Simulation summary

DFT (r2SCAN) predicts that YRh2Ga2 (space group I4/mmm, #139) has an ε′(633 nm) of -1.5 and an ε″(633 nm) of 18.
vdW-DF3-opt2 predicts that a neutral Ru-on-Ge antisite defect (RuGe) in NbRuGe (space group P-6m2, #187) (36-atom simulation cell, with respect to the elemental phases) (remark: doubtful: it includes the strain energy of another functional's geometry) has an energy of formation of 1.86 eV.
DFT (r2SCAN) gives Ta4NbW3 (space group Pmmm, #47) an interband imaginary permittivity ε″ at 0.5 eV of 72, an interband imaginary permittivity ε″ at 0.75 eV of 23, an interband imaginary permittivity ε″ at 1 eV of 15, an interband imaginary permittivity ε″ at 1.25 eV of 15, an interband imaginary permittivity ε″ at 1.5 eV of 18 and an interband imaginary permittivity ε″ at 2 eV of 14.
DFT (r2SCAN) gives MnTaN (space group P4/nmm) a highest magnetic moment on any atom of 2.95 μB, a saturation magnetic polarisation J_s of 0.00 T, an absolute value of the spin polarization at E_F of 0.00 % and a lowest energy among non-FM spin configurations, referenced to FM of -73 meV per magnetic atom.
DFT (r2SCAN) predicts that KAgF6 (space group R-3m, #166) (remark: doubtful: two programs disagree under PBEsol) has an a-axis length of 7.581 Å.
r²SCAN+rVV10 with HSE06 band edges predicts that iron borate (10-11) [R-3c] on tin dioxide (100) [P42/mnm] has a valence-band edge of FeBO3 above that of SnO2 of 0.345 eV and a conduction-band edge of FeBO3 above that of SnO2 of 1.22 eV.
DFT (r2SCAN) predicts that La2Cu3Ga (space group Pmm2, #25) has an electronic DOS at the Fermi energy of 0.58 per eV per atom.
r²SCAN+rVV10 predicts that LiB2N2H11 (space group P21/c, #14) has a stiffness coefficient c46 of -1.4 GPa.
PBEsol+DMFT gives CrSeS (space group P3m1) (on the lattice of VSeS) a highest long-lived on-site d-electron moment in the paramagnetic (PM) phase of 2.338 μB and an instantaneous d-shell moment (maximum over sites) of 2.833 μB.
DD-RSH-CAM predicts that Mo on Nd's site in RbNdMo2O8 (space group Pbcn) (remark: 4f levels left out) has a (3+/2+) thermodynamic transition level above the valence band edge of 2.12 eV, a (3+/2+) thermodynamic transition level below the conduction band edge of 5.03 eV, a (2+/+) thermodynamic transition level above the valence band edge of 2.96 eV, a (2+/+) thermodynamic transition level below the conduction band edge of 4.19 eV, a (+/0) thermodynamic transition level above the valence band edge of 4.13 eV and a donor ionization energy (+/0) of 3.02 eV.
DFT (r2SCAN) gives NaSi2 (space group P-3m1, #164) a ΔH_f of 0.05 eV atom⁻¹.
DFT (r2SCAN) gives Y3Rh8Zn (space group R3m, #160) a Bader volume averaged over Y sites of 14.3 Å3, a Bader volume averaged over Rh sites of 18.3 Å3 and a Bader volume averaged over Zn sites of 14.8 Å3.